K3PrDy2O6 (C2/m, No. 12) by r²SCAN shifted to the HSE06 gap -> refractive index along c* at a wavelength of 589 nm 1.79, index of refraction along a at a wavelength of 589 nm 1.88, RI at 589 nm (along b) 1.88
ScPS4 (P-1, No. 2), ε_biax = -0.75% in the (001) plane by rev-vdW-DF2 -> electron effective mass 0.91 m_e
Ru2GaB (Cmcm, No. 63) by r2SCAN -> resistivity × MFP, worst axis 20.1 ×10⁻¹⁶ Ω m²
CuCrO4 (Imma) by r²SCAN+rVV10 shifted to the HSE06 gap -> zero-frequency electronic refractive index 2.25, optical permittivity ε_opt 5.06, real part of the complex refractive index at 589 nm 2.35, long-wavelength Δn 0.170, birefringence at 589 nm 0.208, reciprocal dispersive power 17